Simulation summary

Within r2SCAN+rVV10, glassy Zr0.36Hf0.26La0.26Mg0.12Ox (remark: a learned potential made the glass; this method failed its lab check; its conductivities tend to be low) is found to have a Allen-Feldman thermal conductivity (600 K) of 0.964 W/(m K). glassy silicon aluminum hafnium oxynitride (Si0.36Al0.35Hf0.29O1.327N0.332) was studied in r2SCAN+rVV10 (remark: a learned potential made the glass; this method failed its lab check; its conductivities tend to be low), where its Allen-Feldman thermal conductivity (600 K) equals 0.998 W/(m K). glassy Ge–Sb–Se (31 at.% Ge, 33 at.% Sb and 36 at.% Se) was studied in r2SCAN+rVV10 (remark: a learned potential made the glass; this method failed its lab check; its conductivities tend to be low), where its Allen-Feldman thermal conductivity (600 K) equals 0.170 W/(m K). Within r2SCAN+rVV10, glassy Ta0.71Si0.24Ga0.05Ox (remark: a learned potential made the glass; this method failed its lab check; its conductivities tend to be low) is found to have a Allen-Feldman thermal conductivity (600 K) of 0.727 W/(m K). glassy Sb–Te–Se (16 at.% Sb, 69 at.% Te and 15 at.% Se) was studied in r2SCAN+rVV10 (remark: a learned potential made the glass; this method failed its lab check; its conductivities tend to be low), where its Allen-Feldman thermal conductivity (100 K) equals 0.140 W/(m K), its Allen-Feldman thermal conductivity (150 K) equals 0.145 W/(m K), its Allen-Feldman thermal conductivity (200 K) equals 0.147 W/(m K), its Allen-Feldman thermal conductivity (250 K) equals 0.148 W/(m K), its Allen-Feldman thermal conductivity (400 K) equals 0.149 W/(m K) and its Allen-Feldman thermal conductivity (500 K) equals 0.149 W/(m K). glassy silicon-nitrogen (45 at.% Si and 55 at.% N, 3.076 g/cm3) was studied in r2SCAN+rVV10 (remark: a learned potential made the glass; this method failed its lab check; its conductivities tend to be low), where its Allen-Feldman thermal conductivity (600 K) equals 1.88 W/(m K). Within r2SCAN+rVV10, glassy Si0.67P0.28K0.05Ox (remark: a learned potential made the glass; the cells have voids; this method failed its lab check; its conductivities tend to be low) is found to have a Allen-Feldman thermal conductivity (600 K) of 0.930 W/(m K). Within r2SCAN+rVV10, amorphous Sb33Sn15Se52 (remark: a learned potential made the glass; this method failed its lab check; its conductivities tend to be low) is found to have a Allen-Feldman thermal conductivity (600 K) of 0.197 W/(m K). glassy Zr0.75Ba0.25Ox was studied in r2SCAN+rVV10 (remark: a learned potential made the glass; this method failed its lab check; its conductivities tend to be low), where its Allen-Feldman thermal conductivity (100 K) equals 0.392 W/(m K), its Allen-Feldman thermal conductivity (150 K) equals 0.540 W/(m K), its Allen-Feldman thermal conductivity (200 K) equals 0.645 W/(m K), its Allen-Feldman thermal conductivity (250 K) equals 0.717 W/(m K), its Allen-Feldman thermal conductivity (400 K) equals 0.826 W/(m K) and its Allen-Feldman thermal conductivity (500 K) equals 0.858 W/(m K). Within r2SCAN+rVV10, glassy zirconium lanthanum oxynitride (Zr0.85La0.15O1.4N0.35) (remark: a learned potential made the glass; this method failed its lab check; its conductivities tend to be low) is found to have a Allen-Feldman thermal conductivity (100 K) of 0.456 W/(m K), a Allen-Feldman thermal conductivity (150 K) of 0.640 W/(m K), a Allen-Feldman thermal conductivity (200 K) of 0.769 W/(m K), a Allen-Feldman thermal conductivity (250 K) of 0.857 W/(m K), a Allen-Feldman thermal conductivity (400 K) of 0.993 W/(m K) and a Allen-Feldman thermal conductivity (500 K) of 1.03 W/(m K). Within r2SCAN+rVV10, glassy In0.53Ge0.22Zn0.13Al0.12Ox (remark: a learned potential made the glass; this method failed its lab check; its conductivities tend to be low) is found to have a Allen-Feldman thermal conductivity (600 K) of 0.790 W/(m K). Within r2SCAN+rVV10, glassy Ge–S (22 at.% Ge and 78 at.% S) (remark: a learned potential made the glass; this method failed its lab check; its conductivities tend to be low) is found to have a Allen-Feldman thermal conductivity (600 K) of 0.172 W/(m K). an amorphous solid of 15.0% As, 10.0% Si, 75.0% Te by atoms was studied in r2SCAN+rVV10 (remark: a learned potential made the glass; this method failed its lab check; its conductivities tend to be low), where its Allen-Feldman thermal conductivity (100 K) equals 0.115 W/(m K), its Allen-Feldman thermal conductivity (150 K) equals 0.119 W/(m K), its Allen-Feldman thermal conductivity (200 K) equals 0.120 W/(m K), its Allen-Feldman thermal conductivity (250 K) equals 0.121 W/(m K), its Allen-Feldman thermal conductivity (400 K) equals 0.121 W/(m K) and its Allen-Feldman thermal conductivity (500 K) equals 0.122 W/(m K). Within r2SCAN+rVV10, amorphous Zr64Al17Sr14La5 oxynitride with 38% N (remark: a learned potential made the glass; this method failed its lab check; its conductivities tend to be low) is found to have a Allen-Feldman thermal conductivity (600 K) of 0.978 W/(m K). glassy aluminum silicon lanthanum oxynitride (Al0.61Si0.21La0.18O0.803N0.535) was studied in r2SCAN+rVV10 (remark: a learned potential made the glass; this method failed its lab check; its conductivities tend to be low), where its Allen-Feldman thermal conductivity (600 K) equals 1.22 W/(m K). glassy HfAlOx (Hf:Al = 80:20) was studied in r2SCAN+rVV10 (remark: a learned potential made the glass; this method failed its lab check; its conductivities tend to be low), where its Allen-Feldman thermal conductivity (600 K) equals 1.02 W/(m K). Within r2SCAN+rVV10, glassy Hf0.61Ta0.17Zr0.17Pb0.05Ox (remark: a learned potential made the glass; this method failed its lab check; its conductivities tend to be low) is found to have a Allen-Feldman thermal conductivity (100 K) of 0.379 W/(m K), a Allen-Feldman thermal conductivity (150 K) of 0.522 W/(m K), a Allen-Feldman thermal conductivity (200 K) of 0.633 W/(m K), a Allen-Feldman thermal conductivity (250 K) of 0.715 W/(m K), a Allen-Feldman thermal conductivity (400 K) of 0.849 W/(m K) and a Allen-Feldman thermal conductivity (500 K) of 0.891 W/(m K). Within r2SCAN+rVV10, glassy Sn0.52Zn0.28Ge0.2Ox (remark: a learned potential made the glass; this method failed its lab check; its conductivities tend to be low) is found to have a Allen-Feldman thermal conductivity (600 K) of 0.863 W/(m K). Within r2SCAN+rVV10, glassy indium tin oxide (In0.84Sn0.16O1.58) (remark: a learned potential made the glass; this method failed its lab check; its conductivities tend to be low) is found to have a Allen-Feldman thermal conductivity (100 K) of 0.450 W/(m K), a Allen-Feldman thermal conductivity (150 K) of 0.594 W/(m K), a Allen-Feldman thermal conductivity (200 K) of 0.694 W/(m K), a Allen-Feldman thermal conductivity (250 K) of 0.762 W/(m K), a Allen-Feldman thermal conductivity (400 K) of 0.864 W/(m K) and a Allen-Feldman thermal conductivity (500 K) of 0.894 W/(m K). glassy In0.61Si0.28Sn0.11Ox was studied in r2SCAN+rVV10 (remark: a learned potential made the glass; this method failed its lab check; its conductivities tend to be low), where its Allen-Feldman thermal conductivity (600 K) equals 0.715 W/(m K). Within r2SCAN+rVV10, glassy Ge–As–Se (15 at.% Ge, 34 at.% As and 51 at.% Se) (remark: a learned potential made the glass; this method failed its lab check; its conductivities tend to be low) is found to have a Allen-Feldman thermal conductivity (600 K) of 0.152 W/(m K). glassy hafnium scandium silicon oxynitride (Hf0.82Sc0.12Si0.06O1.181N0.506) was studied in r2SCAN+rVV10 (remark: a learned potential made the glass; this method failed its lab check; its conductivities tend to be low), where its Allen-Feldman thermal conductivity (600 K) equals 0.940 W/(m K). Within r2SCAN+rVV10, amorphous In81Mg19 oxide (remark: a learned potential made the glass; this method failed its lab check; its conductivities tend to be low) is found to have a Allen-Feldman thermal conductivity (100 K) of 0.441 W/(m K), a Allen-Feldman thermal conductivity (150 K) of 0.585 W/(m K), a Allen-Feldman thermal conductivity (200 K) of 0.686 W/(m K), a Allen-Feldman thermal conductivity (250 K) of 0.756 W/(m K), a Allen-Feldman thermal conductivity (400 K) of 0.860 W/(m K) and a Allen-Feldman thermal conductivity (500 K) of 0.890 W/(m K). glassy Ge–As–Te (15 at.% Ge, 16 at.% As and 69 at.% Te) was studied in r2SCAN+rVV10 (remark: a learned potential made the glass; this method failed its lab check; its conductivities tend to be low), where its Allen-Feldman thermal conductivity (600 K) equals 0.129 W/(m K). glassy indium gallium zinc oxide (In0.4Ga0.33Zn0.27O1.365) was studied in r2SCAN+rVV10 (remark: a learned potential made the glass; this method failed its lab check; its conductivities tend to be low), where its Allen-Feldman thermal conductivity (600 K) equals 0.859 W/(m K). glassy silicon lanthanum oxynitride (Si0.65La0.35O0.856N0.646) was studied in r2SCAN+rVV10 (remark: a learned potential made the glass; this method failed its lab check; its conductivities tend to be low), where its Allen-Feldman thermal conductivity (100 K) equals 0.339 W/(m K), its Allen-Feldman thermal conductivity (150 K) equals 0.475 W/(m K), its Allen-Feldman thermal conductivity (200 K) equals 0.575 W/(m K), its Allen-Feldman thermal conductivity (250 K) equals 0.649 W/(m K), its Allen-Feldman thermal conductivity (400 K) equals 0.780 W/(m K) and its Allen-Feldman thermal conductivity (500 K) equals 0.825 W/(m K). glassy Zr0.58Pb0.37Ba0.05Ox was studied in r2SCAN+rVV10 (remark: a learned potential made the glass; this method failed its lab check; its conductivities tend to be low), where its Allen-Feldman thermal conductivity (100 K) equals 0.304 W/(m K), its Allen-Feldman thermal conductivity (150 K) equals 0.417 W/(m K), its Allen-Feldman thermal conductivity (200 K) equals 0.498 W/(m K), its Allen-Feldman thermal conductivity (250 K) equals 0.554 W/(m K), its Allen-Feldman thermal conductivity (400 K) equals 0.640 W/(m K) and its Allen-Feldman thermal conductivity (500 K) equals 0.666 W/(m K). glassy silicon-boron-nitrogen (46 at.% Si, 5 at.% B and 49 at.% N, 2.811 g/cm3) was studied in r2SCAN+rVV10 (remark: a learned potential made the glass; this method failed its lab check; its conductivities tend to be low), where its Allen-Feldman thermal conductivity (100 K) equals 0.475 W/(m K), its Allen-Feldman thermal conductivity (150 K) equals 0.748 W/(m K), its Allen-Feldman thermal conductivity (200 K) equals 0.948 W/(m K), its Allen-Feldman thermal conductivity (250 K) equals 1.09 W/(m K), its Allen-Feldman thermal conductivity (400 K) equals 1.33 W/(m K) and its Allen-Feldman thermal conductivity (500 K) equals 1.41 W/(m K). Within r2SCAN+rVV10, glassy SnZrZnOx (Sn:Zr:Zn = 80:14:6) (remark: a learned potential made the glass; this method failed its lab check; its conductivities tend to be low) is found to have a Allen-Feldman thermal conductivity (100 K) of 0.438 W/(m K), a Allen-Feldman thermal conductivity (150 K) of 0.596 W/(m K), a Allen-Feldman thermal conductivity (200 K) of 0.708 W/(m K), a Allen-Feldman thermal conductivity (250 K) of 0.787 W/(m K), a Allen-Feldman thermal conductivity (400 K) of 0.912 W/(m K) and a Allen-Feldman thermal conductivity (500 K) of 0.950 W/(m K). glassy silicon aluminum oxynitride (Si0.64Al0.36O0.642N0.785) was studied in r2SCAN+rVV10 (remark: a learned potential made the glass; this method failed its lab check; its conductivities tend to be low), where its Allen-Feldman thermal conductivity (600 K) equals 1.63 W/(m K). Within r2SCAN+rVV10, glassy SiH (atomic ratio Si:H = 73:27, 2.090 g/cm3) (remark: a learned potential made the glass; this method failed its lab check; its conductivities tend to be low) is found to have a Allen-Feldman thermal conductivity (100 K) of 0.346 W/(m K), a Allen-Feldman thermal conductivity (150 K) of 0.443 W/(m K), a Allen-Feldman thermal conductivity (200 K) of 0.501 W/(m K), a Allen-Feldman thermal conductivity (250 K) of 0.536 W/(m K), a Allen-Feldman thermal conductivity (400 K) of 0.586 W/(m K) and a Allen-Feldman thermal conductivity (500 K) of 0.600 W/(m K). Within r2SCAN+rVV10, glassy Hf0.43Ta0.3Lu0.27Ox (remark: a learned potential made the glass; this method failed its lab check; its conductivities tend to be low) is found to have a Allen-Feldman thermal conductivity (100 K) of 0.383 W/(m K), a Allen-Feldman thermal conductivity (150 K) of 0.520 W/(m K), a Allen-Feldman thermal conductivity (200 K) of 0.624 W/(m K), a Allen-Feldman thermal conductivity (250 K) of 0.701 W/(m K), a Allen-Feldman thermal conductivity (400 K) of 0.827 W/(m K) and a Allen-Feldman thermal conductivity (500 K) of 0.867 W/(m K).